{"compound": "Ca4Hf3O10", "space_group": "Pbca", "method": "HSE", "unit cell volume [Å³]": 894.2, "number of formula units Z": 4}
{"compound": "Hf2Pb2N", "space_group": "P-3m1", "method": "r²SCAN", "unit-cell volume (5 atoms) [Å³]": 108.2, "volume per atom [Å³]": 21.64}
{"compound": "V5Ni", "space_group": "P63/mmc", "method": "GGA-PBEsol", "cell volume (Z = 2) [Å³]": 153.8}
{"compound": "ordered GaSb0.75As0.25", "space_group": "P3m1, trigonal", "method": "N12", "cell volume [Å³]": 216.8, "number of atoms in the cell": 8}
{"compound": "ordered AlP0.5Sb0.5", "space_group": "Pmc2_1, orthorhombic", "method": "r²SCAN", "unit cell volume (8 atoms) [Å³]": 197.1, "volume per atom [Å³]": 24.64}
{"compound": "VMoSi4C6", "space_group": "P3m1", "method": "r²SCAN", "conventional cell volume (12 atoms) [Å³]": 131.4, "volume per atom [Å³]": 10.95}
{"compound": "Li2SnGeSe3S", "space_group": "Cm, monoclinic", "method": "BEEF-vdW", "unit cell volume [Å³]": 398.7, "number of formula units Z": 2}
{"compound": "Ca2FeScO5", "space_group": "Pmc2_1, orthorhombic", "method": "r2SCAN+U", "conventional cell volume [Å³]": 242.8, "number of atoms in the cell": 18}
{"compound": "CsSCN", "space_group": "Pnma", "method": "r²SCAN", "volume of the conventional unit cell [Å³]": 427.4, "number of formula units Z": 4}
{"compound": "Fe4MnPd2Ni", "space_group": "P4/mmm, tetragonal", "method": "MACE-MPA-0 (machine-learned potential)", "volume of the unit cell [Å³]": 103.9, "number of atoms in the cell": 8}
{"compound": "Ba4Hf3O10", "space_group": "I4/mmm, tetragonal", "method": "r²SCAN", "volume of the unit cell (Z = 2) [Å³]": 521.3}
{"compound": "palmierite-type Sr3V2O8", "method": "PET-OMAD-S+D3(BJ) (machine-learned potential)", "conventional cell volume (hexagonal axes) [Å³]": 523.2, "number of atoms in the cell": 39}